compound; space group; theory; result
SnWO4; P2_1/c; r²SCAN; "elastic constant C44 29.7 GPa; elastic constant C55 18.3 GPa; elastic constant C66 35.7 GPa; elastic constant C15 6.5 GPa; elastic constant C25 8.1 GPa; elastic constant C35 -0.7 GPa"
Ca2CrSbO6; P2_1/m; r2SCAN+U; elastic constant C46 0.1 GPa
Mg8Ga3Ge2; Cmmm; r²SCAN; "elastic constant C11 96.8 GPa; elastic constant C12 27.0 GPa; elastic constant C13 30.3 GPa; elastic constant C22 98.7 GPa; elastic constant C23 30.3 GPa; elastic constant C33 89.4 GPa"
C26H30Cl2F2N4O2Pd; P-1; r2SCAN+rVV10; "elastic constant C45 3.5 GPa; elastic constant C46 -1.1 GPa; elastic constant C56 -0.7 GPa"
La2IrO6; P2_1/c; r²SCAN; "elastic constant C44 52.3 GPa; elastic constant C55 34.4 GPa; elastic constant C66 48.2 GPa; elastic constant C15 -3.0 GPa; elastic constant C25 -4.9 GPa; elastic constant C35 11.1 GPa"
C6H22N4OS3Sn; P-1; r2SCAN+rVV10; "elastic constant C11 27.5 GPa; elastic constant C12 14.6 GPa; elastic constant C13 13.7 GPa; elastic constant C22 31.2 GPa; elastic constant C23 14.6 GPa; elastic constant C33 26.1 GPa"
NH4VO(PO4)·H2O; P2_1; r2SCAN+U+rVV10; elastic constant C46 2.5 GPa
K3TcO2(CN)4; P-1; r²SCAN; "elastic constant C11 31.2 GPa; elastic constant C12 18.9 GPa; elastic constant C13 12.3 GPa; elastic constant C22 39.2 GPa; elastic constant C23 19.9 GPa; elastic constant C33 31.6 GPa"
La2As4O9; P-1; r²SCAN; "elastic constant C24 -7.4 GPa; elastic constant C25 3.7 GPa; elastic constant C26 -3.4 GPa; elastic constant C34 -7.5 GPa; elastic constant C35 7.5 GPa; elastic constant C36 -1.8 GPa"
Sr3Al2Ge4; C2/m; r²SCAN; elastic constant C46 -3.0 GPa
Sr6TeSe5; C2/m; r2SCAN+rVV10; "elastic constant C44 37.6 GPa; elastic constant C55 37.8 GPa; elastic constant C66 29.5 GPa; elastic constant C15 -11.5 GPa; elastic constant C25 11.4 GPa; elastic constant C35 -0.1 GPa"
ordered Hf0.5Zr0.5V2; F222; r²SCAN; "elastic constant C44 41.4 GPa; elastic constant C55 22.1 GPa; elastic constant C66 27.2 GPa"
V2Al3; C2/m; r²SCAN; "elastic constant C44 152 GPa; elastic constant C55 107 GPa; elastic constant C66 132 GPa; elastic constant C15 18.0 GPa; elastic constant C25 -8.0 GPa; elastic constant C35 -12.3 GPa"
HfNb3B4; Pmm2; r²SCAN; "elastic constant C11 522 GPa; elastic constant C12 147 GPa; elastic constant C13 126 GPa; elastic constant C22 476 GPa; elastic constant C23 134 GPa; elastic constant C33 459 GPa"
Cs2KScF6; Fm-3m; r²SCAN; "elastic constant C11 76.6 GPa; elastic constant C12 18.6 GPa; elastic constant C44 14.3 GPa"
LaYFe2Si4; Pm; r²SCAN; "elastic constant C44 76.1 GPa; elastic constant C55 66.8 GPa; elastic constant C66 67.9 GPa; elastic constant C15 -9.1 GPa; elastic constant C25 18.8 GPa; elastic constant C35 -17.8 GPa"
LaRhC2; P41; r²SCAN; "elastic constant C11 245 GPa; elastic constant C12 83.5 GPa; elastic constant C13 94.2 GPa; elastic constant C33 329 GPa; elastic constant C44 38.8 GPa; elastic constant C66 49.1 GPa"
Dy6Co2Al; Immm; r²SCAN; "elastic constant C11 105 GPa; elastic constant C12 34.7 GPa; elastic constant C13 37.9 GPa; elastic constant C22 90.3 GPa; elastic constant C23 29.3 GPa; elastic constant C33 96.6 GPa"
BaTeF6; P2_1/c; r²SCAN; "elastic constant C44 26.7 GPa; elastic constant C55 16.6 GPa; elastic constant C66 16.5 GPa; elastic constant C15 4.2 GPa; elastic constant C25 -1.0 GPa; elastic constant C35 2.3 GPa"
BaP; C2/m; r2SCAN+rVV10; elastic constant C46 -6.8 GPa
In5P3S3; Pmm2; r2SCAN+rVV10; "elastic constant C44 18.7 GPa; elastic constant C55 30.6 GPa; elastic constant C66 5.3 GPa"
Sr3Co2RuO9; P1; r2SCAN+U; "elastic constant C44 42.2 GPa; elastic constant C55 61.3 GPa; elastic constant C66 66.7 GPa; elastic constant C14 16.1 GPa; elastic constant C15 -6.7 GPa; elastic constant C16 4.5 GPa"
AgGe3Te4; Pm; r2SCAN+rVV10; "elastic constant C11 79.7 GPa; elastic constant C12 35.8 GPa; elastic constant C13 29.8 GPa; elastic constant C22 85.1 GPa; elastic constant C23 41.3 GPa; elastic constant C33 52.3 GPa"
Y5Sn3S; P63/mcm; r²SCAN; "elastic constant C11 164 GPa; elastic constant C12 41.8 GPa; elastic constant C13 34.6 GPa; elastic constant C33 118 GPa; elastic constant C44 48.1 GPa"